DFT results

We ran DFT (r2SCAN) on Ca3AgSn3 in C2/m and found that its unit-cell volume (Z = 4) is 783.7 Å³.

When TlCoNbS3 in P2_1/m, No. 11 is calculated with DFT (r2SCAN), the conventional cell volume (Z = 2) is 249.1 Å³.

We ran r²SCAN+rVV10 on RaBiO2Br in Cmcm, No. 63 and found that its cell volume V (Z = 4) is 479.6 Å³.

When Mg2Cd4S5Se in Pmm2 is calculated with Hartree-Fock, the unit cell volume is 257.8 Å³, the number of atoms in the cell is 12 and the volume per atom is 21.48 Å³.

We ran r²SCAN+rVV10 on half-Heusler LiMgSb and found that its volume of the unit cell (12 atoms) is 286.3 Å³.

We ran DFT (PBE) on NbWV2O8 in P2/m, No. 10 and found that its unit cell volume is 132.3 Å³ and its number of formula units Z is 1.

We ran DFT-LDA on NiAs-type NbS in P63/mmc and found that its unit cell volume (Z = 2) is 59.22 Å³.

We ran hybrid DFT (HSE06) on Lu4Al3N7 in R3m, No. 160 and found that its unit cell volume (hexagonal axes, 42 atoms) is 470.8 Å³.

When Y5AgSe8 in F-43m is calculated with r²SCAN+rVV10, the unit cell volume is 1625 Å³ and the number of atoms in the cell is 56.

We ran PET-OMat-S (machine-learned potential) on CsZn4Sb2As in P4/mmm, No. 123 and found that its cell volume V is 220.5 Å³ and its number of atoms in the cell is 8.

We ran r²SCAN+rVV10 on TaAsS2 in R-3m, No. 166 and found that its cell volume (hexagonal axes, 24 atoms) is 499.2 Å³.

We ran r²SCAN+rVV10 on ThAsN in P4/nmm, No. 129 and found that its unit cell volume is 125.7 Å³, its number of formula units Z is 2 and its volume per atom is 20.95 Å³.

When ScGaTe2Se in P2_1/c, No. 14 is calculated with r²SCAN+rVV10, the cell volume (Z = 8) is 1170 Å³.

When KPb2MoF8 in P2/m is calculated with r²SCAN+U, the volume of the unit cell is 196.1 Å³ and the number of formula units Z is 1.

When Mg3MnPt4 in Pmma is calculated with DFT (r2SCAN), the volume of the conventional unit cell (Z = 2) is 245.4 Å³.

When Cs2NiCl5 in P4/mmm is calculated with HISS, the conventional cell volume (8 atoms) is 260.8 Å³.